Compound	Symmetry	Case	Method	Remark	Surface energy γ [J/m2]
(10-10) Zr4SiC3 surface	P6_3/mmc	-	r²SCAN	-	1.9
(100) Lu2TiO5 surface	Cmcm	-	r²SCAN	-	0.9
(110) MnMoN2 surface	Pbcm	-	r²SCAN	-	2.3
(041) CaMnB4 surface	Pbam	-	r²SCAN	-	2.0
(2-1-12) AgHfTi2S6 surface	P-31m	-	r²SCAN	-	0.4
(0001) ilmenite-type LiNbO3 surface	R-3	-	r²SCAN	-	0.3
(010) TaAs2 surface	C2/m	10.1 Å film	MS0	doubtful: it includes the strain energy of another functional's geometry	1.8
Mg2CrRh5B2	P4/mbm	(110) surface, ending in half a plane of Cr over MgRh2	r²SCAN	-	2.0
(11-20) GaSiPN4 surface	R-3	-	r²SCAN	perhaps lowered by a distortion	2.2
Rb2ZrTe3	P21/c	(100) surface	r2SCAN+rVV10	-	0.3
(110) Heusler Ru2FeSi surface	-	top layer Ru2FeSi, then Ru2FeSi	r²SCAN	-	2.5
(331) half-Heusler ScNiBi surface	-	no spin	r²SCAN	may be polar	1.4
(10-11) Mo2SiAs surface	P-6m2	-	GGA-PBEsol	-	2.2
(110) cubic Laves phase HfZn2 surface	-	top layer a half-occupied layer of Zn, then HfZn	r²SCAN	-	1.8
(100) La3Ni4Si4 surface	Immm	top layer La3Ni4Si4, then La3Ni4Si4	r²SCAN	-	1.4
(001) Nb2B5 surface	C2/c	-	r²SCAN	-	1.4
In2SeS	Pmn21	(110) surface, 11.4 Å film	DFT-LDA	doubtful: it includes the strain energy of another functional's geometry	0.9
(010) Hf2TiMoN2 surface	Amm2	11.2 Å film	optB88-vdW	doubtful: it includes the strain energy of another functional's geometry	2.7
LaRhNiAl2	P4/nmm	(100) surface, 8.5 Å film	GGA-PBEsol	-	1.6
Pb3Rh2Se3	R-3	(10-11) surface	r2SCAN+rVV10	-	0.8
(10-10) Ta2AgAl3 surface	P6_3/mmc	9.0 Å film	GGA-PBEsol	-	2.2
(110) CuAlSnS4 surface	Imma	-	r²SCAN	-	0.5
(20-1) V5Te4 surface	C2/m	top layer Te, then V	r²SCAN	-	0.2
changchengite (BiIrS)	-	(100) face, top layer BiS, then Ir	r²SCAN	-	1.0
In3GaPSb3	Cm	(010) surface, 11.1 Å film	GAM	doubtful: it includes the strain energy of another functional's geometry	0.3
(010) La2AgF8 surface	C2/m	11.3 Å film	SevenNet-l3i5 (machine-learned potential)	-	0.4
(110) SnGeTe2 surface	Pm	-	r2SCAN+rVV10	-	0.3
HfTi3As2P2	P3m1	(11-20) surface, 8.9 Å film	HSE	doubtful: it includes the strain energy of another functional's geometry	1.8
(0001) CsPa2P3 surface	P-3m1	another cut	r²SCAN	-	0.8
(001) RbSbS2 surface	P-1	11.5 Å film	MACE-MPA-0 (machine-learned potential)	-	0.1
(100) Cs2RbScF6 surface	Fm-3m	-	r²SCAN	-	0.3
(02-21) Sr9Ca17BeO27 surface	R3m	-	r²SCAN	may be polar	1.3